Rb2NiPdF6 (P4/mmm) by r2SCAN linear response, Monte Carlo -> Néel temperature by linear response 507 K
perovskite MgCoH3, transition: Néel by PBE+U linear response, Monte Carlo -> Néel temperature by linear response 749 K
ZrMnAs2 (I-42d) by r2SCAN linear response, Monte Carlo -> Néel temperature by linear response 164 K
sodium cobalt nitride Na2CoN (No. 123) by r2SCAN linear response, Monte Carlo -> Néel temperature by linear response 542 K
ZnVBrCl3 (Pmc21) by r2SCAN linear response, Monte Carlo -> Néel temperature by linear response 243 K